Task: estimate the DFT-r2SCAN result for PbZrO3 (PZO) (#62).
Answer: occupation n_2p per O atom 4.9 and normalized first moment of the occupied O 2p projected density of states about the VBM -2.37 eV

Task: estimate the DFT-r2SCAN result for Ga2ZnRuSc4 (#166).
Answer: occupation n_4s per Ga atom 1.3, EF-referenced center of mass of the occupied Ga 4s partial DOS -6.82 eV, occupation n_4p per Ga atom 2.8 and EF-referenced center of mass of the occupied Ga 4p partial DOS -2.42 eV

Task: estimate the DFT-r2SCAN result for Ba2Pt4AgGe3 (P-4m2).
Answer: occupation n_4s per Ge atom 1.6, EF-referenced center of mass of the occupied Ge 4s partial DOS -8.79 eV, occupation n_4p per Ge atom 3.0 and EF-referenced center of mass of the occupied Ge 4p partial DOS -3.52 eV

Task: estimate the DFT-r2SCAN result for ZnAuNbTi (#47).
Answer: occupation n_3d per Zn atom 9.9 and EF-referenced center of mass of the occupied Zn 3d partial DOS -7.28 eV

Task: estimate the r²SCAN+rVV10 result for C20H10Cl2N2O2 (dichloroquinacridone) (#2).
Answer: occupation n_2p per C atom 2.6, normalized first moment of the occupied C 2p projected density of states about the VBM -5.68 eV, occupation n_1s per H atom 0.6, normalized first moment of the occupied H 1s projected density of states about the VBM -6.96 eV, occupation n_2p per O atom 4.7 and normalized first moment of the occupied O 2p projected density of states about the VBM -3.73 eV

Task: estimate the DFT-r2SCAN result for Sc2Pd6B (P4/mmm).
Answer: occupation n_3d per Sc atom 1.6, EF-referenced center of mass of the occupied Sc 3d partial DOS -3.43 eV, occupation n_4d per Pd atom 9.3, EF-referenced center of mass of the occupied Pd 4d partial DOS -3.95 eV, occupation n_2p per B atom 2.5 and EF-referenced center of mass of the occupied B 2p partial DOS -5.20 eV

Q: What does DFT-r2SCAN give for SnNiCa (#12)?
A: The occupation n_3d per Ni atom is 9.0, the EF-referenced center of mass of the occupied Ni 3d partial DOS is -1.85 eV, the occupation n_5s per Sn atom is 1.6, the EF-referenced center of mass of the occupied Sn 5s partial DOS is -7.72 eV, the occupation n_5p per Sn atom is 3.5 and the EF-referenced center of mass of the occupied Sn 5p partial DOS is -2.74 eV.

Q: What does r²SCAN+rVV10 give for Cs2TeS4 (#12)?
A: The occupation n_3p per S atom is 4.5 and the normalized first moment of the occupied S 3p projected density of states about the VBM is -2.95 eV.

Q: What does DFT-r2SCAN give for Mo2W2V (#166)?
A: The occupation n_3d per V atom is 3.8, the EF-referenced center of mass of the occupied V 3d partial DOS is -1.91 eV, the occupation n_5d per W atom is 4.9, the EF-referenced center of mass of the occupied W 5d partial DOS is -2.86 eV, the occupation n_4d per Mo atom is 5.3 and the EF-referenced center of mass of the occupied Mo 4d partial DOS is -2.71 eV.

Task: estimate the DFT-r2SCAN result for Sn6V6Er (#191).
Answer: occupation n_5d per Er atom 2.5, EF-referenced center of mass of the occupied Er 5d partial DOS -2.36 eV, occupation n_3d per V atom 4.0, EF-referenced center of mass of the occupied V 3d partial DOS -1.42 eV, occupation n_5s per Sn atom 1.4 and EF-referenced center of mass of the occupied Sn 5s partial DOS -7.68 eV

Q: What does DFT-r2SCAN give for Ga2Ir3Hf (#123)?
A: The occupation n_5d per Hf atom is 2.9, the EF-referenced center of mass of the occupied Hf 5d partial DOS is -3.25 eV, the occupation n_5d per Ir atom is 8.0, the EF-referenced center of mass of the occupied Ir 5d partial DOS is -3.25 eV, the occupation n_4s per Ga atom is 1.0 and the EF-referenced center of mass of the occupied Ga 4s partial DOS is -8.35 eV.

Task: estimate the r²SCAN+rVV10 result for Cs2RbK3I6 (C2/m).
Answer: occupation n_5p per Cs atom 6.0, normalized first moment of the occupied Cs 5p projected density of states about the VBM -6.90 eV, occupation n_4p per Rb atom 6.0, normalized first moment of the occupied Rb 4p projected density of states about the VBM -9.51 eV, occupation n_3p per K atom 6.0 and normalized first moment of the occupied K 3p projected density of states about the VBM -12.24 eV

Task: estimate the r²SCAN+rVV10 result for C4H24B2MgN4 (P21212).
Answer: occupation n_2p per C atom 2.9 and normalized first moment of the occupied C 2p projected density of states about the VBM -4.26 eV

Q: What does r²SCAN+rVV10 give for AlBa (#194)?
A: The occupation n_5p per Ba atom is 6.0, the EF-referenced center of mass of the occupied Ba 5p partial DOS is -14.26 eV, the occupation n_3p per Al atom is 2.8 and the EF-referenced center of mass of the occupied Al 3p partial DOS is -1.78 eV.

Task: estimate the DFT-r2SCAN result for Al6Ga2Hf (#12).
Answer: occupation n_3p per Al atom 2.0 and EF-referenced center of mass of the occupied Al 3p partial DOS -4.32 eV

Q: What does r²SCAN+rVV10 give for RuLaCa2 (#63)?
A: The occupation n_5d per La atom is 2.5, the EF-referenced center of mass of the occupied La 5d partial DOS is -1.74 eV, the occupation n_4f per La atom is 0.3, the EF-referenced center of mass of the occupied La 4f partial DOS is -1.61 eV, the occupation n_4d per Ru atom is 7.7 and the EF-referenced center of mass of the occupied Ru 4d partial DOS is -1.81 eV.

Task: estimate the r²SCAN+rVV10 result for MnKSb (#129).
Answer: occupation n_5p per Sb atom 4.6 and normalized first moment of the occupied Sb 5p projected density of states about the VBM -1.94 eV

Task: estimate the DFT-r2SCAN result for YPb2SbO6 (#15).
Answer: occupation n_6s per Pb atom 1.8, normalized first moment of the occupied Pb 6s projected density of states about the VBM -5.50 eV, occupation n_6p per Pb atom 0.9, normalized first moment of the occupied Pb 6p projected density of states about the VBM -2.75 eV, occupation n_4d per Y atom 1.2 and normalized first moment of the occupied Y 4d projected density of states about the VBM -3.37 eV

Q: What does DFT-r2SCAN give for YMgGe (Pnma)?
A: The occupation n_4d per Y atom is 2.3, the EF-referenced center of mass of the occupied Y 4d partial DOS is -2.05 eV, the occupation n_4s per Ge atom is 1.5, the EF-referenced center of mass of the occupied Ge 4s partial DOS is -8.92 eV, the occupation n_4p per Ge atom is 3.7 and the EF-referenced center of mass of the occupied Ge 4p partial DOS is -2.64 eV.

Q: What does DFT-r2SCAN give for Ba2Au4Sn3Sb (P-4m2)?
A: The occupation n_5p per Sn atom is 3.1, the EF-referenced center of mass of the occupied Sn 5p partial DOS is -2.79 eV, the occupation n_5s per Sb atom is 1.8, the EF-referenced center of mass of the occupied Sb 5s partial DOS is -9.37 eV, the occupation n_5p per Sb atom is 3.7 and the EF-referenced center of mass of the occupied Sb 5p partial DOS is -3.25 eV.

Q: What does r²SCAN+rVV10 give for CuK2As (#63)?
A: The occupation n_3p per K atom is 6.0, the normalized first moment of the occupied K 3p projected density of states about the VBM is -14.82 eV, the occupation n_3d per Cu atom is 9.8, the normalized first moment of the occupied Cu 3d projected density of states about the VBM is -2.01 eV, the occupation n_4s per As atom is 1.7 and the normalized first moment of the occupied As 4s projected density of states about the VBM is -9.88 eV.

Task: estimate the DFT-r2SCAN result for Ag2HgGeSeS3 (Cm).
Answer: occupation n_4d per Ag atom 9.8, normalized first moment of the occupied Ag 4d projected density of states about the VBM -3.20 eV, occupation n_5d per Hg atom 10, normalized first moment of the occupied Hg 5d projected density of states about the VBM -6.79 eV, occupation n_4s per Ge atom 1.2 and normalized first moment of the occupied Ge 4s projected density of states about the VBM -10.46 eV

Task: estimate the DFT-r2SCAN result for InCo2La2 (#71).
Answer: occupation n_5d per La atom 2.3, EF-referenced center of mass of the occupied La 5d partial DOS -1.82 eV, occupation n_4f per La atom 0.2, EF-referenced center of mass of the occupied La 4f partial DOS -1.26 eV, occupation n_3d per Co atom 7.8 and EF-referenced center of mass of the occupied Co 3d partial DOS -1.97 eV

Task: estimate the DFT-r2SCAN result for Co2FeZr (#166).
Answer: occupation n_4d per Zr atom 3.2, EF-referenced center of mass of the occupied Zr 4d partial DOS -2.57 eV, occupation n_3d per Fe atom 6.7, EF-referenced center of mass of the occupied Fe 3d partial DOS -3.05 eV, occupation n_3d per Co atom 7.8 and EF-referenced center of mass of the occupied Co 3d partial DOS -2.54 eV

Task: estimate the DFT-r2SCAN result for AuAgSrBa (#38).
Answer: occupation n_5p per Ba atom 6.0, EF-referenced center of mass of the occupied Ba 5p partial DOS -14.27 eV, occupation n_4d per Ag atom 9.9, EF-referenced center of mass of the occupied Ag 4d partial DOS -5.13 eV, occupation n_5d per Au atom 9.9 and EF-referenced center of mass of the occupied Au 5d partial DOS -4.54 eV

Q: What does DFT-r2SCAN give for Al12Rh4Eu3 (#194)?
A: The occupation n_3p per Al atom is 2.0 and the EF-referenced center of mass of the occupied Al 3p partial DOS is -3.52 eV.

Task: estimate the r²SCAN+rVV10 result for Ca2SrP2 (#164).
Answer: occupation n_3p per P atom 5.0 and normalized first moment of the occupied P 3p projected density of states about the VBM -0.82 eV

Task: estimate the r²SCAN+U result for Ca2V(HPO4)2(PO4)·H2O (C2/c).
Answer: occupation n_2p per O atom 5.1 and normalized first moment of the occupied O 2p projected density of states about the VBM -4.44 eV

Q: What does r²SCAN+rVV10 give for Bi5InMg6 (#2)?
A: The occupation n_6p per Bi atom is 4.2 and the EF-referenced center of mass of the occupied Bi 6p partial DOS is -2.42 eV.

Q: What does r²SCAN+rVV10 give for C12H8B2I2 (#12)?
A: The occupation n_2p per C atom is 3.1, the occupation n_1s per H atom is 0.7, the normalized first moment of the occupied H 1s projected density of states about the VBM is -5.25 eV, the occupation n_2p per B atom is 2.1, the occupation n_5p per I atom is 5.1 and the normalized first moment of the occupied I 5p projected density of states about the VBM is -1.12 eV.

Task: estimate the DFT-r2SCAN result for CsLaW2O8 (cesium lanthanum double tungstate) (#15).
Answer: occupation n_5p per Cs atom 5.9, normalized first moment of the occupied Cs 5p projected density of states about the VBM -5.57 eV, occupation n_5d per La atom 1.1, normalized first moment of the occupied La 5d projected density of states about the VBM -2.54 eV, occupation n_4f per La atom 0.2 and normalized first moment of the occupied La 4f projected density of states about the VBM -1.57 eV

Task: estimate the r²SCAN+rVV10 result for VCrS4 (#5).
Answer: occupation n_3d per Cr atom 4.8, normalized first moment of the occupied Cr 3d projected density of states about the VBM -2.48 eV, occupation n_3d per V atom 3.7, normalized first moment of the occupied V 3d projected density of states about the VBM -3.18 eV, occupation n_3p per S atom 4.5 and normalized first moment of the occupied S 3p projected density of states about the VBM -3.17 eV